Simulation summary

With r2SCAN+rVV10, harmonic, we obtain for SiBr₂Cl [#12] (remark: relaxed again to a volume 9% smaller than its try's) a high-to-low edge ratio of the lowest-lying vibrational band gap at the r2SCAN level (1 if no gap opens) of 1.18, a zero-point energy (r2SCAN) of 36.3 meV atom⁻¹ and a harmonic vibrational entropy at 298 K from r2SCAN of 162.4 J/(mol K). With r2SCAN+rVV10, harmonic, we obtain for Zn5Te4Se [P3m1] a high-to-low edge ratio of the lowest-lying vibrational band gap at the r2SCAN level (1 if no gap opens) of 1, a zero-point energy (r2SCAN) of 24.6 meV atom⁻¹ and a harmonic vibrational entropy at 298 K from r2SCAN of 402 J/(mol K). Calculations on ZrTc₂ [#227] with r2SCAN, harmonic yield a high-to-low edge ratio of the lowest-lying vibrational band gap at the r2SCAN level (1 if no gap opens) of 1, a zero-point energy (r2SCAN) of 28.0 meV atom⁻¹ and a harmonic vibrational entropy at 298 K from r2SCAN of 105.0 J/(mol K). With r2SCAN, harmonic, we obtain for Sr₃Zn₃Al [#63] a high-to-low edge ratio of the lowest-lying vibrational band gap at the r2SCAN level (1 if no gap opens) of 1.4, a zero-point energy (r2SCAN) of 20.4 meV atom⁻¹ and a harmonic vibrational entropy at 298 K from r2SCAN of 302.4 J/(mol K). Calculations on LiB₂C₅N [#62] with r2SCAN+rVV10, harmonic yield a high-to-low edge ratio of the lowest-lying vibrational band gap at the r2SCAN level (1 if no gap opens) of 1, a zero-point energy (r2SCAN) of 149.3 meV atom⁻¹ and a harmonic vibrational entropy at 298 K from r2SCAN of 66.6 J/(mol K). Calculations on Hf₂(CN₂)N₂ [#164] with r2SCAN, harmonic yield a high-to-low edge ratio of the lowest-lying vibrational band gap at the r2SCAN level (1 if no gap opens) of 1.33, a zero-point energy (r2SCAN) of 91.9 meV atom⁻¹ and a harmonic vibrational entropy at 298 K from r2SCAN of 130.9 J/(mol K). Calculations on Y5Ge3 [P63/mcm] with r2SCAN, harmonic yield a high-to-low edge ratio of the lowest-lying vibrational band gap at the r2SCAN level (1 if no gap opens) of 1, a zero-point energy (r2SCAN) of 25.2 meV atom⁻¹ and a harmonic vibrational entropy at 298 K from r2SCAN of 300.0 J/(mol K). With harmonic phonons (r2SCAN, with PBEsol+U's Born charges), we obtain for CuNb₂O₆ (copper niobate) [#23] a high-to-low edge ratio of the lowest-lying vibrational band gap at the r2SCAN level (1 if no gap opens) of 1.02, a zero-point energy (r2SCAN) of 68.1 meV atom⁻¹, a harmonic vibrational entropy at 298 K from r2SCAN of 167.4 J/(mol K) and a harmonic vibrational heat capacity at 298 K calculated with r2SCAN of 171.0 J/(mol K). With r2SCAN+rVV10, harmonic, we obtain for RbBaP [#113] (element: Ba) a high-to-low edge ratio of the lowest-lying vibrational band gap at the r2SCAN level (1 if no gap opens) of 1.42, a zero-point energy (r2SCAN) of 18.9 meV atom⁻¹, a harmonic vibrational entropy at 298 K from r2SCAN of 144.9 J/(mol K), a r2SCAN Ba-projected mean phonon frequency ⟨ω⟩ of 79 cm^-1, a mean force constant of Ba (r2SCAN) of 64 N/m and a r2SCAN rms vibrational amplitude of Ba per Cartesian direction at 0 K of 0.0451 angstrom. Calculations on LaGaAl [#191] with r2SCAN, harmonic yield a high-to-low edge ratio of the lowest-lying vibrational band gap at the r2SCAN level (1 if no gap opens) of 1, a zero-point energy (r2SCAN) of 29.0 meV atom⁻¹ and a harmonic vibrational entropy at 298 K from r2SCAN of 110.7 J/(mol K). Calculations on SrLaIn [#62] with r2SCAN, harmonic yield a high-to-low edge ratio of the lowest-lying vibrational band gap at the r2SCAN level (1 if no gap opens) of 1, a zero-point energy (r2SCAN) of 16.2 meV atom⁻¹ and a harmonic vibrational entropy at 298 K from r2SCAN of 146.4 J/(mol K). Calculations on K₃BiTe₃ [#198] with r2SCAN+rVV10, harmonic yield a high-to-low edge ratio of the lowest-lying vibrational band gap at the r2SCAN level (1 if no gap opens) of 1.19, a zero-point energy (r2SCAN) of 16.7 meV atom⁻¹ and a harmonic vibrational entropy at 298 K from r2SCAN of 345.8 J/(mol K). With r2SCAN, harmonic, we obtain for YNi2 [Fd-3m] a high-to-low edge ratio of the lowest-lying vibrational band gap at the r2SCAN level (1 if no gap opens) of 1, a zero-point energy (r2SCAN) of 29.7 meV atom⁻¹ and a harmonic vibrational entropy at 298 K from r2SCAN of 100.8 J/(mol K). Calculations on ScBe₂C₂ [#164] (at: M) with r2SCAN, harmonic yield a high-to-low edge ratio of the lowest-lying vibrational band gap at the r2SCAN level (1 if no gap opens) of 1, a zero-point energy (r2SCAN) of 89.6 meV atom⁻¹, a harmonic vibrational entropy at 298 K from r2SCAN of 53.0 J/(mol K) and an ω_min(M) (r²SCAN, negative if imaginary) of 250 cm^-1. Calculations on HfCu₆Si₂ [#123] with r2SCAN, harmonic yield a high-to-low edge ratio of the lowest-lying vibrational band gap at the r2SCAN level (1 if no gap opens) of 1.24, a zero-point energy (r2SCAN) of 36.9 meV atom⁻¹ and a harmonic vibrational entropy at 298 K from r2SCAN of 274.5 J/(mol K). With r2SCAN+rVV10, harmonic, we obtain for TaNi₅Te₂ [#139] a high-to-low edge ratio of the lowest-lying vibrational band gap at the r2SCAN level (1 if no gap opens) of 1, a zero-point energy (r2SCAN) of 32.8 meV atom⁻¹ and a harmonic vibrational entropy at 298 K from r2SCAN of 256.8 J/(mol K).